{"formula": "NiPt3Cu12", "sg": "P4/mmm", "xc": "r2SCAN", "CIE L*": 83, "a* (CIELAB colour)": 2, "CIE b*": 3, "CIE 1976 a,b chroma": 4}
{"formula": "WMo", "sg": "C2/m", "xc": "r2SCAN", "CIE L*": 80, "a* (CIELAB colour)": 1, "CIE b*": 1, "CIE 1976 a,b chroma": 1}
{"formula": "Ta3BC2", "sg": "I4/mmm", "xc": "r2SCAN", "CIE L*": 67, "a* (CIELAB colour)": -4, "CIE b*": 2, "CIE 1976 a,b chroma": 4}
{"formula": "Ir8Cu", "sg": "I4/mmm", "xc": "r2SCAN", "CIE L*": 89, "a* (CIELAB colour)": 0.00, "CIE b*": 1, "CIE 1976 a,b chroma": 1}
{"formula": "B11 ZrAg", "sg": "P4/nmm", "xc": "r2SCAN", "CIE L*": 82, "a* (CIELAB colour)": 1, "CIE b*": 0.00, "CIE 1976 a,b chroma": 1}
{"formula": "NiRuZnGe", "sg": "Pmmm", "xc": "r2SCAN", "CIE L*": 78, "a* (CIELAB colour)": 0.00, "CIE b*": 5, "CIE 1976 a,b chroma": 5}
{"formula": "YMg2Pd5", "sg": "I4/mmm", "xc": "r2SCAN", "CIE L*": 76, "a* (CIELAB colour)": 2, "CIE b*": -4, "CIE 1976 a,b chroma": 5}
{"formula": "NbV6W5", "sg": "Immm", "xc": "r2SCAN", "CIE L*": 80, "a* (CIELAB colour)": 0.00, "CIE b*": 1, "CIE 1976 a,b chroma": 1}
{"formula": "CaZrPt", "sg": "P4/nmm", "xc": "r2SCAN", "CIE L*": 76, "a* (CIELAB colour)": -7, "CIE b*": 26, "CIE 1976 a,b chroma": 27}
{"formula": "Ba2PdGa2", "sg": "C2/m", "xc": "r2SCAN", "CIE L*": 77, "a* (CIELAB colour)": 0.00, "CIE b*": 8, "CIE 1976 a,b chroma": 8}
{"formula": "Sc8C4N", "sg": "R-3m", "xc": "r2SCAN", "CIE L*": 70, "a* (CIELAB colour)": -3, "CIE b*": 8, "CIE 1976 a,b chroma": 9}
{"formula": "LiV2B6", "sg": "P6/mmm", "xc": "r2SCAN", "CIE L*": 82, "a* (CIELAB colour)": -4, "CIE b*": 14, "CIE 1976 a,b chroma": 14}